Computed values

* Ca2MgGe2O7 [P-42_1m, tetragonal]: r2SCAN shifted to the HSE06 gap RI (long-wavelength limit) 1.71, high-frequency dielectric constant 2.91, index of refraction n for 589 nm light 1.73, Δn (long-wavelength limit) 0.048, birefringence Δn at 589 nm 0.050, Abbe number V_d 48
* K2Cr3O10 [P2_1/c, monoclinic]: r2SCAN shifted to the HSE06 gap RI (long-wavelength limit) 1.95, high-frequency dielectric constant 3.81, index of refraction n for 589 nm light 2.03, Δn (long-wavelength limit) 0.075, birefringence Δn at 589 nm 0.082, Abbe number V_d 16
* Ba2Cu2NpSe5 [C2/m]: r2SCAN+rVV10 shifted to the HSE06 gap RI (long-wavelength limit) 2.76, high-frequency dielectric constant 7.61, index of refraction n for 589 nm light 2.70, Δn (long-wavelength limit) 0.313, birefringence Δn at 589 nm 0.234, optical absorption edge at 1 μm⁻¹ (direct transitions only) 1.43 eV
* ZnCoSnO4 [Imma, orthorhombic]: r2SCAN+U shifted to the HSE06 gap RI (long-wavelength limit) 1.97, high-frequency dielectric constant 3.87, index of refraction n for 589 nm light 2.02, Δn (long-wavelength limit) 0.043, birefringence Δn at 589 nm 0.046, optical absorption edge at 1 μm⁻¹ (direct transitions only) 3.61 eV
* CsUCl4 [C2/c, monoclinic]: r2SCAN+U shifted to the HSE06 gap RI (long-wavelength limit) 2.41, high-frequency dielectric constant 5.82, Δn (long-wavelength limit) 1.659, birefringence Δn at 589 nm 0.902, optical absorption edge at 1 μm⁻¹ (direct transitions only) 0.87 eV, calculated absorption onset energy minus bandgap 0.00 eV
* ordered Mg0.25Hg0.75Te [I-42m, tetragonal]: r2SCAN shifted to the HSE06 gap + SOC RI (long-wavelength limit) 3.26, high-frequency dielectric constant 10.6, index of refraction n for 589 nm light 3.69, Δn (long-wavelength limit) 0.029, birefringence Δn at 589 nm 0.012, optical absorption edge at 1 μm⁻¹ (direct transitions only) 0.55 eV
* Li2PtH6 [Fm-3m, cubic]: r2SCAN shifted to the HSE06 gap RI (long-wavelength limit) 2.02, high-frequency dielectric constant 4.06, index of refraction n for 589 nm light 2.07, Abbe number V_d 28, optical absorption edge at 1 μm⁻¹ (direct transitions only) 5.64 eV, calculated absorption onset energy minus bandgap 1.73 eV
* BiIn2TaO8 [Cmmm, orthorhombic]: r2SCAN shifted to the HSE06 gap RI (long-wavelength limit) 2.20, high-frequency dielectric constant 4.85, index of refraction n for 589 nm light 2.38, Δn (long-wavelength limit) 0.254, birefringence Δn at 589 nm 0.260, optical absorption edge at 1 μm⁻¹ (direct transitions only) 2.25 eV
* Na2Ag2NpSe4 [C2/m]: r2SCAN shifted to the HSE06 gap RI (long-wavelength limit) 2.58, high-frequency dielectric constant 6.65, index of refraction n for 589 nm light 2.97, Δn (long-wavelength limit) 0.245, birefringence Δn at 589 nm 0.471, optical absorption edge at 1 μm⁻¹ (direct transitions only) 1.75 eV
* ScAl2F9 [P-3m1]: r2SCAN shifted to the HSE06 gap RI (long-wavelength limit) 1.37, high-frequency dielectric constant 1.89, index of refraction n for 589 nm light 1.38, Δn (long-wavelength limit) 0.007, birefringence Δn at 589 nm 0.007, Abbe number V_d 110
* CsGaH2 [Pnma, orthorhombic]: r2SCAN shifted to the HSE06 gap RI (long-wavelength limit) 2.20, high-frequency dielectric constant 4.85, index of refraction n for 589 nm light 3.08, Δn (long-wavelength limit) 0.639, birefringence Δn at 589 nm 2.462, optical absorption edge at 1 μm⁻¹ (direct transitions only) 1.95 eV
* BaZn2Ti2O7 [Imm2, orthorhombic]: r2SCAN shifted to the HSE06 gap RI (long-wavelength limit) 2.07, high-frequency dielectric constant 4.27, index of refraction n for 589 nm light 2.12, Δn (long-wavelength limit) 0.082, birefringence Δn at 589 nm 0.104, Abbe number V_d 27
* YMnInS3 [Cmcm, orthorhombic]: r2SCAN shifted to the HSE06 gap RI (long-wavelength limit) 2.57, high-frequency dielectric constant 6.58, index of refraction n for 589 nm light 2.81, Δn (long-wavelength limit) 0.084, birefringence Δn at 589 nm 0.109, optical absorption edge at 1 μm⁻¹ (direct transitions only) 2.65 eV
* NaHgAsO4 [Cmcm, orthorhombic]: r2SCAN shifted to the HSE06 gap RI (long-wavelength limit) 1.87, high-frequency dielectric constant 3.49, index of refraction n for 589 nm light 1.91, Δn (long-wavelength limit) 0.162, birefringence Δn at 589 nm 0.184, Abbe number V_d 26
* Ca2V(PO4)(P2O7) [P21/c]: r2SCAN+U shifted to the HSE06 gap RI (long-wavelength limit) 1.69, high-frequency dielectric constant 2.87, index of refraction n for 589 nm light 1.71, Δn (long-wavelength limit) 0.028, birefringence Δn at 589 nm 0.033, Abbe number V_d 56
* Li2Ti2O5 [C2/m, monoclinic]: r2SCAN shifted to the HSE06 gap RI (long-wavelength limit) 1.88, high-frequency dielectric constant 3.53, index of refraction n for 589 nm light 1.92, Δn (long-wavelength limit) 0.169, birefringence Δn at 589 nm 0.187, Abbe number V_d 29